Simulation summary

NbMnP2 [Pnma] / r²SCAN / conventional cell volume: 234.6 Å³ / number of atoms in the cell: 16